Calculated properties

Fr3KTe2O8 (space group P-3m1, trigonal) was studied in HSE06 hybrid DFT, where its computed energy gap equals 4.68 eV.
Within r2SCAN meta-GGA, HfNiRhIn (space group F-43m, cubic) is found to have an unscreened Drude plasma frequency ħω_p of 3.14 eV, a minimum unscreened ħω_p over polarizations of 2.98 eV, an energy of the lowest plasmon mode of 13.78 eV, an α_s (opaque sample) of 47 %, a T_vis of a 10 nm film of 33 % and an average imaginary part of the interband relative permittivity (800–2500 nm) of 31.
Nb2Pd7 (space group C2/m, monoclinic) was studied in r2SCAN meta-GGA, where its average DOS within approximately ±0.2 eV of the Fermi level equals 0.616 states/eV per atom.
Within r2SCAN+rVV10, Rb5Te3 (space group I4/m, tetragonal) is found to have a second-order elastic constant C16 of 0.3 GPa.
Within r2SCAN meta-GGA, TaHfMo2P4 (space group Amm2, orthorhombic) is found to have a volume of 15.6 Å^3/atom.
ordered Mg0.5Cd0.5S (space group Cm, monoclinic) was studied in r2SCAN meta-GGA (remark: signs depend on the cell's orientation), where its piezoelectric stress constant (e31) equals -0.13 C/m², its piezoelectric stress constant (e32) equals 0.29 C/m², its piezoelectric stress constant (e33) equals -0.16 C/m² and its piezoelectric stress constant (e35) equals 0.19 C/m².
Within HSE06 hybrid DFT, Ti3NbRu4 (space group Pmmm, orthorhombic) is found to have an average DOS within approximately ±0.2 eV of the Fermi level of 0.243 states/eV per atom.
Hf2N2Se (space group P6_3/mmc, hexagonal) was studied in r2SCAN meta-GGA, where its volume equals 14.8 Å^3/atom.